Calculated properties

BiTeS (space group C2/m) by PBEsol => unit cell volume 361.7 Å³, number of atoms in the cell 12, volume per atom 30.15 Å³
Sr2Zn2GeSi (space group P-6m2) by r2SCAN => unit cell volume 144.8 Å³, number of atoms in the cell 6, volume per atom 24.14 Å³
Be₄Si₂O₇(OH)₂ (space group Cmc2₁) by r²SCAN+rVV10 => unit cell volume 595.0 Å³, number of atoms in the cell 68, volume per atom 8.750 Å³
La₃RhIn₃Sn₂ (space group P-62m) by PET-OMat-S (machine-learned potential) => unit cell volume (9 atoms) 245.0 Å³
nitrogen oxide trifluoride (space group R3m) by rev-vdW-DF2 => unit cell volume (hexagonal axes, 15 atoms) 236.5 Å³
Bi₂In₂Se₅ (space group P-3m1) by r²SCAN+rVV10 => unit cell volume (Z = 1) 264.5 Å³
FeSnF₄ (space group C2/c) by r²SCAN+U => unit cell volume 343.0 Å³, number of atoms in the cell 24
LiSe₂ (space group Pa-3) by r2SCAN => unit cell volume (Z = 4) 261.7 Å³
Ac₄O₅Te (space group I-4) by r2SCAN => unit cell volume 444.4 Å³, number of atoms in the cell 20
Ba2Sr3As3 (space group P63/mcm) by r²SCAN+rVV10 => unit cell volume (16 atoms) 544.6 Å³
Cs₂CuO₂ (space group Ibam) by r²SCAN+rVV10 => unit cell volume (Z = 4) 440.8 Å³
Li5Cu(PO4)2 (space group Pm) by HSE06 => unit cell volume (Z = 1) 159.0 Å³, volume per atom 9.940 Å³
Zn4InGaO7 (space group P63/mmc) by MACE-MPA-0+D3(BJ) (machine-learned potential) => unit cell volume 314.5 Å³, number of formula units Z 2
HBO2 (space group P21/c) by r²SCAN+rVV10 => unit cell volume 403.2 Å³, number of atoms in the cell 48, volume per atom 8.400 Å³
YGa2AlN4 (space group Pm) by PBE => unit cell volume 104.0 Å³, number of atoms in the cell 8, volume per atom 13.00 Å³
InGa₂As₂Bi (space group P3m1) by PBEsol => unit cell volume 164.5 Å³, number of atoms in the cell 6